DFT results

Hf2TaC2N (Imm2) by DFT (PBEsol) → cell volume V (Z = 2) 138.3 Å³